First-principles data

CdHg5S2Se2Te2 [C2] | PBE0 (remark: doubtful: it includes the strain energy of another functional's geometry) | energy of mixing ΔE_mix (reference states: Cd3SSeTe and Hg3SSeTe, both in space group Imm2): -4.258 meV atom⁻¹